{"compound": "Ca10(PO4)6Se", "space_group": "P-3", "system": "at 300 K", "method": "DFT-r2SCAN", "phonon thermal conductivity κph in grains of size 100 nm [W/m-K]": 1.2, "volumetric heat capacity at constant volume [MJ/(m³ K)]": 2.23}